[PBEsol] thallium indium sulfide-II: unit cell volume (hexagonal axes) = 281.2 Å³, number of formula units Z = 3
[r2SCAN] monoclinic Cs2RbSrSiS4I in #14: unit cell volume = 1373 Å³, number of atoms in the cell = 40
[r2SCAN] Nb7Si in I4/mmm: unit cell volume (16 atoms) = 278.3 Å³
[PBEsol] orthorhombic TiB (titanium monoboride) in #62: unit cell volume (Z = 4) = 83.20 Å³
[MACE-MPA-0 (machine-learned potential)] Ag2Mn2TiSe6 in P-31m: unit cell volume = 235.8 Å³, number of atoms in the cell = 11, volume per atom = 21.44 Å³
[r2SCAN+rVV10] hexagonal thallium niobium telluride TlNb3Te3 in #176: unit cell volume = 381.8 Å³, number of formula units Z = 2
[r2SCAN+rVV10] monoclinic vanadium selenide VSe3 in #11: unit cell volume (8 atoms) = 169.4 Å³, volume per atom = 21.18 Å³
[r2SCAN+rVV10] tetragonal Rb2O (rubidium(I) oxide) in #136: unit cell volume (6 atoms) = 176.5 Å³, volume per atom = 29.42 Å³
[r2SCANh] TlY5Al12N18 in Cm: unit cell volume (72 atoms) = 887.0 Å³
[HSE06] Ga5NPAs3 in Imm2: unit cell volume (20 atoms) = 391.7 Å³
[SevenNet-0 (machine-learned potential)] rhombohedral LiNO3 (lithium nitrate) in #155: unit cell volume (hexagonal axes) = 158.4 Å³, number of atoms in the cell = 15
[r2SCAN] rhombohedral RbB2NbO6 in #148: unit cell volume (hexagonal axes, Z = 3) = 395.3 Å³
[r2SCAN] orthorhombic lanthanum yttrium iridium oxide La2YIrO7 in #40: unit cell volume (44 atoms) = 612.8 Å³
[MACE-MPA-0+D3(BJ) (machine-learned potential)] monoclinic barium hafnium selenide Ba2HfSe4 in #11: unit cell volume (Z = 2) = 459.3 Å³
[rev-vdW-DF2] HgZn7Sb16F64 in C2/m: unit cell volume = 2628 Å³, number of formula units Z = 2
[SOGGA11-X] tetragonal strontium lead tin oxide Sr2PbSnO in #123: unit cell volume = 132.9 Å³, number of atoms in the cell = 5
[HSE06] monoclinic KNdCuWO6 in #11: unit cell volume (20 atoms) = 268.0 Å³, volume per atom = 13.40 Å³
[r2SCAN] NdRe2Fe10 in Immm: unit cell volume (Z = 2) = 356.5 Å³
[MS2] tetragonal PdSe (palladium monoselenide) in #135: unit cell volume = 947.5 Å³, number of atoms in the cell = 48
[r2SCAN] hexagonal Ag-Al compound Ag2Al in #189: unit cell volume = 148.0 Å³, number of atoms in the cell = 9, volume per atom = 16.45 Å³
[EAM (force field)] L12 AlNi3: unit cell volume = 44.11 Å³, number of atoms in the cell = 4
[PET-MAD-S 1.6 (machine-learned potential)] trigonal Li2SnF6 (lithium hexafluorostannate) in #162: unit cell volume = 95.35 Å³, number of atoms in the cell = 9
[r2SCAN] trigonal lutetium indium aluminum oxide LuInAl2O6 in #164: unit cell volume (10 atoms) = 110.8 Å³
[PET-OMat-S (machine-learned potential)] Ba5Sr3Ca2Zn2 in Imm2: unit cell volume = 1149 Å³, number of formula units Z = 2